First-principles data

Formula; Symmetry; Functional; Result
HoMoC2; Pnma; r²SCAN; formation energy -0.4 eV/atom
CaCuMnTe₃; P2₁/m, monoclinic; r²SCAN+rVV10; "states at the Fermi level per eV per atom of its element (Ca 3d) 0.13; states at the Fermi level per eV per atom of its element (Cu 3d) 0.21; states at the Fermi level per eV per atom of its element (Mn 3d) 0.23; states at the Fermi level per eV per atom of its element (Te 5s) 0.009; states at the Fermi level per eV per atom of its element (Te 5p) 0.53"